Compound & Space group & Method & Bulk modulus K [GPa] \\
\hline
Ti6Ru5Ir & Immm & MACE-MPA-0 (machine-learned potential) & 227 \\
BeCN$_2$ & No. 119 & r2SCAN meta-GGA & 126 \\
MnRh2ZnSb & P4/nmm & DFT (PBEsol) & 130 \\
SrPd2GaSn & P4/nmm & r2SCAN meta-GGA & 83 \\